Compound	Symmetry	Case	Functional	Remark	Result
non-crystalline Ta$_{0.75}$Al$_{0.25}$O$_{2.25}$	-	-	r2SCAN+rVV10	a learned potential made the glass	k$_{min}$(300 K) in the Cahill-Pohl model 0.82 W/m-K; high-temperature k$_{min}$ from the Cahill model 0.89 W/m-K; longitudinal sound velocity 4.36 km s⁻¹; v$_{T}$ 2.37 km s⁻¹
cubic Ba$_{2}$BiSbO$_{6}$	Pn$\bar{3}$	-	r2SCAN meta-GGA	-	number of electrons in occupied 5s states per Sb atom 0.7; centre of gravity of the occupied Sb 5s states with respect to the top of the valence band -8.41 eV; number of electrons in occupied 5p states per Sb atom 1.1; centre of gravity of the occupied Sb 5p states with respect to the top of the valence band -5.12 eV; number of electrons in occupied 2p states per O atom 5.2; centre of gravity of the occupied O 2p states with respect to the top of the valence band -2.82 eV
RbGe3As3	Pnma	As vacancy, site 4c at 0.12 0.25 0.42	r2SCAN+rVV10 with HSE06 band edges	further charges may be stable	transition level ε(+1/0) measured from the VBM 0.49 eV; transition level ε(+1/0) measured down from the CBM 0.74 eV
tetragonal V$_{5}$Mn$_{4}$P$_{4}$	I4/m	-	r2SCAN meta-GGA	-	number of electrons in occupied 3d states per V atom 4.1; DOS-weighted average of E − E$_{F}$ over occupied V 3d states -2.29 eV; number of electrons in occupied 3d states per Mn atom 5.9; DOS-weighted average of E − E$_{F}$ over occupied Mn 3d states -2.60 eV; number of electrons in occupied 3p states per P atom 3.8; DOS-weighted average of E − E$_{F}$ over occupied P 3p states -5.43 eV
rhombohedral SrZrN$_{2}$(10$\bar{1}$4)/rhombohedral InSe(0001) interface	-	-	r2SCAN+rVV10 with HSE06 band edges	-	VBM of SrZrN$_{2}$ relative to InSe 0.99 eV; CBM of SrZrN$_{2}$ relative to InSe 1.01 eV
monoclinic Ba$_{2}$Ir$_{2}$Ga$_{2}$B	C2/m	193Ir Mössbauer spectrum	r2SCAN meta-GGA	-	isomer shift at Ir nuclei with respect to a metallic Ir absorber 0.94 mm/s
rhombohedral Na$_{2}$InBiBr$_{6}$	R3	-	r2SCAN meta-GGA	-	K$_{0}$ 17 GPa
tetragonal YMgBi$_{2}$	P4/nmm	-	r2SCAN+rVV10	-	mean net atomic charge of Y from Bader analysis 1.54 e; mean net atomic charge of Mg from Bader analysis 1.47 e; mean net atomic charge of Bi from Bader analysis -1.50 e
rhombohedral PdHf$_{3}$S$_{6}$	R$\bar{3}$	-	r2SCAN meta-GGA	-	bulk-to-shear modulus ratio 2.49; compressional wave velocity 3.74 km s⁻¹; transverse elastic wave velocity v$_{t}$ 1.91 km s⁻¹; average sound velocity 2.14 km s⁻¹; Debye temp. 233 K; minimum lattice contribution to the thermal conductivity 0.56 W/m-K
hexagonal GaTe	P6$_{3}$/mmc	holes	PBEsol on HSE06 bands + SOC	-	drift mobility μ$_{a}$ along a at T = 300 K 220 cm²/Vs; μ$_{drift}$ (∥ c, 300 K) 730 cm²/Vs
Y2CoAl4Ge2	I4/mmm	-	r2SCAN meta-GGA	-	K$_{0}$ 99 GPa
LaCeGeSi	Amm2	-	r2SCAN meta-GGA	-	saturation magnetic polarisation J$_{s}$ 0.14 T; degree of spin polarisation at the Fermi energy -2 %
orthorhombic Ge$_{2}$AsTe$_{3}$	Immm	-	r2SCAN+rVV10	-	number of electrons in occupied 4p states per As atom 3.2; DOS-weighted average of E − E$_{F}$ over occupied As 4p states -3.83 eV; number of electrons in occupied 5s states per Te atom 1.8; DOS-weighted average of E − E$_{F}$ over occupied Te 5s states -11.86 eV; number of electrons in occupied 5p states per Te atom 4.0; DOS-weighted average of E − E$_{F}$ over occupied Te 5p states -3.66 eV
rhombohedral Hf$_{2}$Co$_{17}$	R$\bar{3}$m	-	r2SCAN meta-GGA	-	number of electrons in occupied 5d states per Hf atom 3.1; DOS-weighted average of E − E$_{F}$ over occupied Hf 5d states -2.97 eV; number of electrons in occupied 3d states per Co atom 7.8; DOS-weighted average of E − E$_{F}$ over occupied Co 3d states -2.95 eV
orthorhombic Cd$_{2}$PtO$_{4}$	Pbam	at the lattice parameters of Ca$_{2}$PtO$_{4}$	r2SCAN meta-GGA	-	lowest ω$_{opt}$(Γ) (< 0 if imaginary) 70.94 cm-1
orthorhombic TmCuS$_{2}$	Pnma	-	r2SCAN meta-GGA	-	RMS atomic displacement (S, a axis, 298 K) 0.091 Å; rms displacement of S along the b axis at 298 K 0.087 Å; rms vibrational amplitude of sulfur in the c direction at 298 K 0.090 Å
monoclinic Hg$_{2}$In$_{2}$ZrCl$_{6}$	C2/m	-	r2SCAN+rVV10	-	m*$_{e}$ (∥ layers) 0.28 m₀; electron density-of-states effective mass 0.76 m₀; N$_{C}$ (300 K) 1.7e+19 cm^-3; energy difference between the first and second conduction bands 0.46 eV; effective mass of holes 0.44 m₀; effective hole mass in the layer plane 0.31 m₀
orthorhombic In$_{2}$WO$_{6}$	P2$_{1}$2$_{1}$2$_{1}$	-	r2SCAN shifted to the HSE06 gap	-	RI at 589 nm (along a) 2.22; b-axis refractive index at 589 nm 2.26; n$_{c}$(589 nm) 2.26
tetragonal RbKPdH$_{2}$	I4mm	-	r2SCAN meta-GGA	-	principal component of the electric field gradient at the rubidium site 4.81 ×10²¹ V/m²; (V$_{xx}$ − V$_{yy}$)/V$_{zz}$ at the Rb site 0.00; modulus of the rubidium nuclear quadrupole coupling e²Qq/h 15.5 MHz; highest-frequency Rb NQR line 7.76 MHz; principal component of the electric field gradient at the potassium site 2.22 ×10²¹ V/m²; (V$_{xx}$ − V$_{yy}$)/V$_{zz}$ at the K site 0.00
Cu$_{0.375}$Ag$_{0.625}$GaSe$_{2}$	I$\bar{4}$2d	random alloy	r2SCAN meta-GGA	-	formation energy -0.55 eV/atom
amorphous Si80Mg20 oxide	-	-	r2SCAN+rVV10	a learned potential made the glass	k$_{min}$(300 K) in the Cahill-Pohl model 1.1 W/m-K; high-temperature k$_{min}$ from the Cahill model 1.2 W/m-K; longitudinal sound velocity 5.80 km s⁻¹; v$_{T}$ 3.43 km s⁻¹
rhombohedral MgPSe$_{3}$(0001)/rhombohedral MoS$_{2}$(0001) interface	-	-	r2SCAN+rVV10 with HSE06 band edges	-	VBM of MgPSe$_{3}$ relative to MoS$_{2}$ -0.912 eV; CBM of MgPSe$_{3}$ relative to MoS$_{2}$ 0.680 eV
orthorhombic FeSn$_{2}$F$_{11}$	Ibam	-	r2SCAN+U	-	energy above the hull (EAH) 99 meV atom⁻¹; density 4.61 g/cm³; formation energy with SOC -2.536 eV/atom
monoclinic Bi$_{2}$ZrSnS$_{6}$	Cm	-	r2SCAN+rVV10	-	density 5.26 g/cm³; formation energy with respect to competing phases 39 meV atom⁻¹; cohesion energy 4.14 eV/atom